First-principles data

Ca2AgZn2 (Immm) by DFT-PBEsol → longitudinal speed of sound in a polycrystal 4.037 km/s, transverse speed of sound in a polycrystal 2.159 km/s, elastic Debye temperature 255.1 K
rock-salt PbSe (Fm-3m, No. 225) by SevenNet-0 (machine-learned potential) → longitudinal speed of sound in a polycrystal 2.896 km/s, transverse speed of sound in a polycrystal 1.537 km/s, elastic Debye temperature 164.3 K; vs lab value: longitudinal speed of sound = 3220 m/s (NaCl type), transverse speed of sound = 1750 m/s (300 K, ultrasonic pulse-echo), Debye temperature = 138 K (200 K, calorimetric)
ScZrRuZn (F-43m, No. 216) by MACE-MPA-0 (machine-learned potential) → longitudinal speed of sound in a polycrystal 4.918 km/s, transverse speed of sound in a polycrystal 2.364 km/s, elastic Debye temperature 303.5 K
RbKNaAs (F-43m, No. 216) by MACE-MPA-0 (machine-learned potential) → longitudinal speed of sound in a polycrystal 2.952 km/s, transverse speed of sound in a polycrystal 1.375 km/s, elastic Debye temperature 148.3 K
NaCl-type ZnSe by DFT-PBEsol → longitudinal speed of sound in a polycrystal 4.532 km/s, transverse speed of sound in a polycrystal 2.414 km/s, elastic Debye temperature 305.0 K; vs lab value: ZnSe (F-43m): longitudinal speed of sound = 4.27 km/s (298 K), transverse speed of sound = 2.46 km/s, Debye temperature = 276 K
rock-salt AgCl (Fm-3m) by DFT-PBEsol → longitudinal speed of sound in a polycrystal 3.385 km/s, transverse speed of sound in a polycrystal 1.149 km/s, elastic Debye temperature 142.9 K; vs lab value: longitudinal speed of sound = 3.132 km/s (rock salt, 293 K, Hill average of single-crystal constants, ultrasonic pulse), transverse speed of sound = 1.194 km/s (rock salt, 293 K, Hill average of single-crystal constants, ultrasonic pulse), Debye temperature = 183 K (298 K, calorimetric, fitted to room-temperature data)